Simulation summary

lanthanum tin sulfide La6SnS4 (Cmcm, no. 63) | r2SCAN+rVV10 | energy above hull: 33 meV/atom | cohesive energy: 5.71 eV/atom | states at Fermi level: 0.63 per eV per atom | unenhanced Sommerfeld coefficient: 16.3 mJ/(mol K²) | density: 5.79 g/cm³ | formation energy with spin-orbit coupling: -1.970 eV/atom
silver copper fluoride Ag4CuF7 (C2/m, no. 12) | DFT-r2SCAN | energy above hull: 37 meV/atom | cohesive energy: 3.15 eV/atom | states at Fermi level: 0.33 per eV per atom | unenhanced Sommerfeld coefficient: 9.2 mJ/(mol K²) | density: 6.50 g/cm³
Na2PuSnTe4 (P2/m) | r2SCAN+rVV10 | energy above hull: 22 meV/atom | cohesive energy: 3.39 eV/atom | states at Fermi level: 0.38 per eV per atom | unenhanced Sommerfeld coefficient: 7.12 mJ/(mol K²) | density: 6.03 g/cm³ | formation energy with spin-orbit coupling: -0.947 eV/atom
molybdenum aluminum antimonide MoAlSb (I4mm, no. 107) | PBEsol+DMFT | electronic heat capacity coefficient γ: 0.942 mJ/(mol K²)
Ba-Pt-Ga compound Ba3Pt4Ga4 (Cmcm, no. 63) | DFT-r2SCAN | energy above hull: 56 meV/atom | cohesive energy: 4.52 eV/atom | states at Fermi level: 0.41 per eV per atom | unenhanced Sommerfeld coefficient: 10.7 mJ/(mol K²) | density: 9.29 g/cm³ | formation energy with spin-orbit coupling: -0.837 eV/atom
Mn4GeSiC2 (P-6m2, no. 187) | DFT-r2SCAN | energy above hull: 105 meV/atom | cohesive energy: 4.68 eV/atom | states at Fermi level: 0.08 per eV per atom | unenhanced Sommerfeld coefficient: 1.44 mJ/(mol K²) | density: 6.56 g/cm³
Hf-Ti-In compound Hf3Ti2In (Cmmm, no. 65) | DFT-r2SCAN | energy above hull: 31 meV/atom | cohesive energy: 5.24 eV/atom | states at Fermi level: 0.66 per eV per atom | unenhanced Sommerfeld coefficient: 9.36 mJ/(mol K²) | density: 10.02 g/cm³ | formation energy with spin-orbit coupling: -0.104 eV/atom
LaCe2Pd4Ge2Si2 (Immm) | DFT-r2SCAN | energy above hull: 4 meV/atom | cohesive energy: 5.10 eV/atom | states at Fermi level: 0.68 per eV per atom | unenhanced Sommerfeld coefficient: 17.7 mJ/(mol K²) | density: 7.71 g/cm³
Ca3WO6 (tricalcium tungstate) (P21/c, no. 14) | first-order quasi-harmonic phonons in HSE06 (with r2SCAN's k-mesh correction) | mean linear thermal expansion at 300 K by HSE06: 9.9 10⁻⁶/K | mean linear thermal expansion from 300 to 1000 K by HSE06: 11.2 10⁻⁶/K | mean Grüneisen parameter at 300 K by HSE06: 1.46 | thermal pressure coefficient at 300 K by HSE06: 3.68 MPa/K | Reuss bulk modulus at 300 K by HSE06: 121.9 GPa | heat capacity at constant pressure at 300 K by HSE06: 200 J/(mol K)
manganese iron germanide Mn3FeGe2 (Ibam, no. 72) | DFT-r2SCAN | energy above hull: 8 meV/atom | cohesive energy: 3.85 eV/atom | states at Fermi level: 0.70 per eV per atom | unenhanced Sommerfeld coefficient: 9.90 mJ/(mol K²) | density: 6.95 g/cm³
Fe-Rh-Ga compound Fe2RhGa (F-43m, no. 216) | DFT-r2SCAN | energy above hull: 73 meV/atom | cohesive energy: 4.69 eV/atom | states at Fermi level: 0.76 per eV per atom | unenhanced Sommerfeld coefficient: 7.12 mJ/(mol K²) | density: 9.25 g/cm³
Sc2In (P63/mmc) | DFT-r2SCAN | vibrational entropy (50 K): 12.0 J/(mol K) | vibrational entropy (100 K): 39.0 J/(mol K) | vibrational entropy (200 K): 81.3 J/(mol K) | vibrational entropy (298 K): 109.2 J/(mol K) | vibrational entropy (600 K): 160.2 J/(mol K) | vibrational entropy (1000 K): 198.3 J/(mol K)
Co-Pt compound CoPt7 (Fm-3m, no. 225) | DFT-r2SCAN | energy above hull: 3 meV/atom | cohesive energy: 5.64 eV/atom | states at Fermi level: 0.94 per eV per atom | unenhanced Sommerfeld coefficient: 17.68 mJ/(mol K²) | density: 19.78 g/cm³ | formation energy with spin-orbit coupling: -0.077 eV/atom
V-Zn compound VZn3 (Cmcm, no. 63) | PBEsol+DMFT | electronic heat capacity coefficient γ: 19.696 mJ/(mol K²)
barium yttrium palladium oxide BaY2PdO5 (P4/mbm, no. 127) | DFT-r2SCAN | vibrational entropy (50 K): 15.3 J/(mol K) | vibrational entropy (100 K): 60.3 J/(mol K) | vibrational entropy (200 K): 149.4 J/(mol K) | vibrational entropy (298 K): 218.7 J/(mol K) | vibrational entropy (600 K): 359.1 J/(mol K) | vibrational entropy (1000 K): 470.7 J/(mol K)
VSn2Se5S (Cm, no. 8) | PBEsol+DMFT | electronic heat capacity coefficient γ: 32.760 mJ/(mol K²)
barium manganese rhodium phosphide BaMnRhP2 (F222, no. 22) | PBEsol+DMFT | electronic heat capacity coefficient γ: 8.470 mJ/(mol K²)
Ir-Rh-Ni compound IrRh5Ni3 (P31m, no. 157) | PBEsol+DMFT | electronic heat capacity coefficient γ: 48.951 mJ/(mol K²)
palladium gold rhenium nitride PdAuRe2N4 (Pmma, no. 51) | r2SCAN, harmonic | ratio of the lowest phonon gap's upper edge to its lower (1 if there is no gap) by r2SCAN: 1.88 | zero-point energy by r2SCAN: 77.5 meV per atom | vibrational entropy at 298 K by r2SCAN: 145.6 J/(mol K)
V-Pt-Al compound VPt2Al3 (C2/m, no. 12) | PET-OMat, harmonic, on a structure that the potential relaxed and DFT didn't | ratio of the lowest phonon gap's upper edge to its lower (1 if there is no gap) by a learned potential: 1.1 | zero-point energy by a learned potential: 37.6 meV per atom | vibrational entropy at 298 K by a learned potential: 183.0 J/(mol K)
GaInCu4TiSc (P4/mmm, no. 123) | PBEsol+DMFT | electronic heat capacity coefficient γ: 21.576 mJ/(mol K²)
ordered ScMg0.8Zn0.2 (P4/mmm, no. 123) | DFT-r2SCAN | energy above hull: 9 meV/atom | cohesive energy: 2.95 eV/atom | states at Fermi level: 0.90 per eV per atom | unenhanced Sommerfeld coefficient: 4.26 mJ/(mol K²) | density: 2.89 g/cm³
yttrium tantalum niobium germanide YTaNbGe2 (F222, no. 22) | PBEsol+DMFT | electronic heat capacity coefficient γ: 3.790 mJ/(mol K²)
Co-Pt compound CoPt2 (Cmcm, no. 63), (001) facet, slab thickness = 9.5 Å | PBEsol+DMFT | electronic heat capacity coefficient γ: 67.20 mJ/(mol K²)